Computed values

Within r2SCAN+rVV10, MnIn2Te3Se [Pmm2, #25] is found to have a largest atomic moment of 4.33 μB, a magnetisation of 0.00 T and a lead of parallel spins over the best other order of -85 meV per magnetic atom.
Within DFT (r2SCAN), Cs3K2IrO6 [C2/m, #12] is found to have an electrons per atom (filled shells, Cs 5p) of 5.9, a band centre from the Fermi level (filled shells, Cs 5p) of -8.77 eV, an electrons per atom (filled shells, K 3p) of 5.9, a band centre from the Fermi level (filled shells, K 3p) of -13.21 eV, an electrons per atom (filled shells, Ir 5d) of 5.9 and a band centre from the Fermi level (filled shells, Ir 5d) of -5.47 eV.